| crystal | symmetry | functional | remark | result |
|---|---|---|---|---|
| LaTi2Al20 | Fd-3m | BLYP | - | unit-cell volume (Z = 8) 3360 Å³ |
| monoclinic AgCNS | - | SevenNet-l3i5+D3(BJ) (machine-learned potential) | - | unit cell volume (32 atoms) 547.7 Å³ |
| CoAs6Te2 | P-62m | LDA | - | cell volume (9 atoms) 182.5 Å³ |
| Hf3Mn4Si4 | Immm | r²SCAN | - | cell volume 332.2 Å³; number of formula units Z 2 |
| SmScAs2 | R-3m | PBEsol | - | volume of the unit cell (hexagonal axes, 12 atoms) 272.3 Å³; volume per atom 22.69 Å³ |
| Mg2Pd5Au2 | C2/m | r²SCAN | - | unit cell volume (18 atoms) 284.2 Å³ |
| NaHBrCl | Cm | r²SCAN+rVV10 | - | volume of the unit cell (8 atoms) 183.0 Å³; volume per atom 22.88 Å³ |
| Ca4Mn2As2Te3 | P-3m1 | r²SCAN | - | unit cell volume 300.7 Å³; number of formula units Z 1; volume per atom 27.34 Å³ |
| Bi2SbGaTe6 | Cm | rev-vdW-DF2 | - | volume of the unit cell (20 atoms) 651.1 Å³; volume per atom 32.55 Å³ |
| Rb3BaYZrSb4 | P1 | r²SCAN | - | unit cell volume (Z = 1) 438.5 Å³ |
| Cd3Zn5O8 | Pm | AM05 | - | unit cell volume 212.0 Å³; number of formula units Z 1 |
| KNbO3 | R-3 | PBE | - | conventional cell volume (hexagonal axes, Z = 6) 470.5 Å³ |
| RhFe7 | Fm-3m | r²SCAN+rVV10 | - | unit cell volume (Z = 4) 397.2 Å³; volume per atom 12.41 Å³ |
| AgNaO | P4/nmm | PBE | - | volume of the conventional unit cell 92.85 Å³; number of formula units Z 2 |
| La6GeTe7 | R3 | r²SCAN+rVV10 | - | volume of the conventional unit cell (hexagonal axes) 1331 Å³; number of atoms in the cell 42 |
| InGaO3 | P61 | PBEsol | - | conventional cell volume (30 atoms) 474.4 Å³ |
| SrSnSO6 | P312 | PET-OMat-S (machine-learned potential) | - | unit cell volume 119.2 Å³; number of atoms in the cell 9 |
| InN | - | SCAN | - | unit cell volume (4 atoms) 62.26 Å³ |
| TaNi2Si2 | I4/mmm | HSEsol | - | cell volume (Z = 2) 123.3 Å³ |
| CuTaMoO6 | P21 | r²SCAN | - | cell volume V 213.1 Å³; number of formula units Z 2 |
| La2Fe2Al2C | C2/m | MACE-MPA-0 (machine-learned potential) | doubtful: it relaxed to a cell whose proportions differ from the given one's by over 8% | volume of the unit cell 259.1 Å³; number of formula units Z 2 |
| InTeF | P-1 | r²SCAN+D3(BJ) | - | unit-cell volume (Z = 2) 152.3 Å³ |
| Cs2CoO3 | P-6m2 | r²SCAN+U | - | cell volume V 541.1 Å³; number of atoms in the cell 18 |
| TiIrSi | P-62m | r²SCAN+rVV10 | - | conventional cell volume (9 atoms) 129.0 Å³; volume per atom 14.33 Å³ |
| Ge2Sn3ZnO6 | P4mm | r²SCAN+rVV10 | - | cell volume V 188.0 Å³; number of formula units Z 1 |
| Zn3Sn3P4 | I-4m2 | r²SCAN+rVV10 | - | cell volume 464.4 Å³; number of atoms in the cell 20 |
| Ag2WS4 | I-42m | r²SCAN+rVV10 | - | unit cell volume 335.3 Å³; number of atoms in the cell 14 |
| Si2P2O | I4/mmm | MACE-MPA-0 (machine-learned potential) | - | unit-cell volume 189.2 Å³; number of formula units Z 2; volume per atom 18.92 Å³ |
| Ga2Al3N3As2 | Imm2 | TM | - | cell volume V 294.1 Å³; number of atoms in the cell 20 |
| B2 ScAg | Pm-3m | PET-MAD-S 1.6 (machine-learned potential) | - | unit-cell volume 40.09 Å³; number of atoms in the cell 2 |
| Li2LaGaO4 | I-42m | HSEsol | - | conventional cell volume (Z = 2) 179.3 Å³; volume per atom 11.20 Å³ |
| ScMgPd6 | P4/mmm | r²SCAN | - | volume of the unit cell (Z = 1) 123.7 Å³ |